Calculated properties

Within r2SCAN+rVV10, harmonic, at constant volume, SrIrH7 in P212121, #19 is found to have a r²SCAN-calculated harmonic lattice heat capacity Cv at 298 K of 100.8 J/(mol K). Within r2SCAN+D4, harmonic, at constant volume, Li5I2Br3 in I4/mmm is found to have a r²SCAN-calculated harmonic lattice heat capacity Cv at 298 K of 238 J/(mol K). ScPdSn in P-62c, #190 (element: Sn) was studied in r2SCAN, harmonic, at constant volume, where its r²SCAN-calculated harmonic lattice heat capacity Cv at 298 K equals 71.7 J/(mol K). Within r2SCAN+rVV10, harmonic, at constant volume, PdBr2 in C2/m is found to have a r²SCAN-calculated harmonic lattice heat capacity Cv at 298 K of 71.4 J/(mol K). RbRh2P2 in I4/mmm, #139 (element: Rh) was studied in r2SCAN, harmonic, at constant volume, where its r²SCAN-calculated harmonic lattice heat capacity Cv at 298 K equals 112.5 J/(mol K). Within r2SCAN+rVV10, harmonic, at constant volume, Rb2Ca9Se9 in I4/mmm, #139 is found to have a r²SCAN-calculated harmonic lattice heat capacity Cv at 298 K of 478 J/(mol K). Within r2SCAN+rVV10, harmonic, at constant volume, KNa2AgBr4 in I-4m2, #119 (element: Ag) is found to have a r²SCAN-calculated harmonic lattice heat capacity Cv at 298 K of 194.4 J/(mol K). LiAlSn2As4 in I-4, #82 was studied in r2SCAN+rVV10, harmonic, at constant volume, where its r²SCAN-calculated harmonic lattice heat capacity Cv at 298 K equals 180.8 J/(mol K).